DFT results

| Crystal | Space group | Case | Method | Remark | Result |
|---|---|---|---|---|---|
| hexagonal AuAg5 | P-62m | - | DFT-HSE06 | doubtful: it includes the strain energy of another functional's geometry | E_f -0.02 eV atom⁻¹ |
| NbMoSeTe3 | P3m1 | -3% biaxial strain in the (0001) plane | DFT-r2SCAN | - | electronic density of states near the Fermi level (within about 0.2 eV) 0.303 states/eV per atom; near-E_F spin polarization -14.63 %; largest local magnetic moment (spin contribution) 0.508 Bohr magnetons |
| trigonal NbW3Fe8 | P3m1 | - | DFT-r2SCAN | - | calculated bandgap energy 0.00 eV |
| orthorhombic BaCa2Ag | Immm | - | DFT-r2SCAN | - | E_f -0.11 eV atom⁻¹ |
| tetragonal MgHgCd2Se4 | I-42m | La on the Hg site | DD-RSH-CAM | - | (+/0) level relative to the valence band maximum 2.10 eV; (+/0) level's depth below the conduction band minimum 0.01 eV |
| Rb5AgAs2 | R-3m | - | DFT-r2SCAN | - | direction-averaged hole mass m_h (harmonic mean) 1.255 mₑ; G_H 6.69 GPa; Hill Young's modulus E_H 17.80 GPa; elastic constant C11 31.25 GPa; elastic constant C12 15.35 GPa |
| tetragonal NaCdPS4 | I-4 | - | DFT-r2SCAN | - | m_e* 0.44 mₑ |
| cubic Tl6MgI2Br6 | Fm-3m | - | r²SCAN+rVV10 shifted to the HSE06 gap | - | long-wavelength refractive index 2.12; high-frequency dielectric constant ε_∞ 4.48; refractive index at 589 nm 2.24; Abbe number V_d 12; E_onset (direct absorption, α = 1/μm) 3.28 eV; calculated E_onset − E_g 0.13 eV |
| zinc-blende CoO | - | - | r²SCAN+U | - | one-dimensional rms displacement of Co atoms at 0 K 0.044 Å; one-dimensional rms displacement of O atoms at 0 K 0.055 Å |
| triclinic C5H6N10O | P-1 | - | DFT-HSE06 | - | calculated direct gap E_g^dir 3.25 eV; calculated E_gap with SO coupling 3.24 eV |
| MnFeS2 | P-4m2 | -1.5% biaxial strain in the (001) plane, other dimensions held | DFT (LDA) | not the ground state | net magnetization 0.07 μ_B/atom |
| tetragonal Zr8Pd3Zn (101) surface | P4/mmm | terminated by half a layer of Zn, with Zr beneath | DFT-r2SCAN | - | Zn surface-atom displacement along the outward normal, referenced to the slab center -0.31 Å |